Calculated properties

Task: estimate the r²SCAN+rVV10 result for Sr4GeS5 (space group I4, #79).
Answer: Vzz at the Sr nucleus -1.24 ×10²¹ V/m², asymmetry parameter η of the Sr EFG tensor 0.71, Sr quadrupolar coupling constant CQ (absolute value) 9.15 MHz, Sr NQR frequency ν_NQR (highest line) 1.46 MHz, Vzz at the Ge nucleus -15.0 ×10²¹ V/m² and asymmetry parameter η of the Ge EFG tensor 0.00

Task: estimate the DFT-r2SCAN result for the La-Ru-Ir-Ga compound La2RuIr3Ga4 (space group P-4m2, #115).
Answer: Vzz at the Ru nucleus 13.9 ×10²¹ V/m² and asymmetry parameter η of the Ru EFG tensor 0.00

Task: estimate the r²SCAN+rVV10 result for the copper selenide Cu2Se (space group C2/m, #12).
Answer: Vzz at the Se nucleus 7.10 ×10²¹ V/m² and asymmetry parameter η of the Se EFG tensor 1

Q: What does DFT-r2SCAN give for the Y-Mg-Ga compound YMg2Ga4 (space group C2/c, #15)?
A: The Vzz at the Y nucleus is -2.18 ×10²¹ V/m², the asymmetry parameter η of the Y EFG tensor is 0.58, the Vzz at the Mg nucleus is 1.18 ×10²¹ V/m², the asymmetry parameter η of the Mg EFG tensor is 0.14, the Mg quadrupolar coupling constant CQ (absolute value) is 5.69 MHz and the Mg NQR frequency ν_NQR (highest line) is 1.70 MHz.

Q: What does DFT-r2SCAN give for the calcium scandium selenide CaSc3Se4 (space group Cmmm, #65)?
A: The Vzz at the Ca nucleus is 0.13 ×10²¹ V/m², the asymmetry parameter η of the Ca EFG tensor is 0.35, the Ca quadrupolar coupling constant CQ (absolute value) is 0.124 MHz and the Ca NQR frequency ν_NQR (highest line) is 0.026 MHz.

Task: estimate the r²SCAN+U result for La4Mn3TiO12 (space group P-1).
Answer: Vzz at the Ti nucleus 2.01 ×10²¹ V/m², asymmetry parameter η of the Ti EFG tensor 0.45, Ti quadrupolar coupling constant CQ (absolute value) 12.0 MHz and Ti NQR frequency ν_NQR (highest line) 2.51 MHz

Task: estimate the DFT-r2SCAN result for the thallium lead manganese oxide Tl2PbMnO6 (space group R3, #146).
Answer: Vzz at the Pb nucleus 11.7 ×10²¹ V/m², asymmetry parameter η of the Pb EFG tensor 0.02, Vzz at the Mn nucleus -0.21 ×10²¹ V/m², asymmetry parameter η of the Mn EFG tensor 0.25, Mn quadrupolar coupling constant CQ (absolute value) 1.69 MHz and Mn NQR frequency ν_NQR (highest line) 0.500 MHz

Q: What does DFT-r2SCAN give for the Ca-Zn-Ga-Al compound Ca2Zn3Ga4Al (space group P-4m2, #115)?
A: The Vzz at the Ca nucleus is 1.17 ×10²¹ V/m², the asymmetry parameter η of the Ca EFG tensor is 0.07, the Ca quadrupolar coupling constant CQ (absolute value) is 1.15 MHz, the Ca NQR frequency ν_NQR (highest line) is 0.247 MHz, the Vzz at the Al nucleus is -1.32 ×10²¹ V/m² and the asymmetry parameter η of the Al EFG tensor is 0.00.

Q: What does r²SCAN+rVV10 give for the calcium yttrium indium bromide CaYInBr6 (space group P-31c, #163)?
A: The Vzz at the In nucleus is 0.23 ×10²¹ V/m², the asymmetry parameter η of the In EFG tensor is 0.00, the In quadrupolar coupling constant CQ (absolute value) is 4.22 MHz, the In NQR frequency ν_NQR (highest line) is 0.704 MHz, the Vzz at the Br nucleus is -8.88 ×10²¹ V/m² and the asymmetry parameter η of the Br EFG tensor is 0.70.

Task: estimate the DFT-r2SCAN result for Sr4Al6O12Te (space group I-43m).
Answer: Vzz at the Te nucleus 0.00 ×10²¹ V/m²

Task: estimate the r²SCAN+rVV10 result for In2(N2H6)F8·2H2O (space group P-1, #2).
Answer: Vzz at the N nucleus 8.44 ×10²¹ V/m², asymmetry parameter η of the N EFG tensor 0.14, N quadrupolar coupling constant CQ (absolute value) 4.17 MHz, N NQR frequency ν_NQR (highest line) 3.27 MHz, Vzz at the In nucleus -3.31 ×10²¹ V/m² and asymmetry parameter η of the In EFG tensor 0.66

Task: estimate the r²SCAN+rVV10 result for the yttrium cobalt chloride Y7CoCl12 (space group R-3, #148).
Answer: Vzz at the Co nucleus -0.38 ×10²¹ V/m², asymmetry parameter η of the Co EFG tensor 0.00, Co quadrupolar coupling constant CQ (absolute value) 3.89 MHz and Co NQR frequency ν_NQR (highest line) 0.833 MHz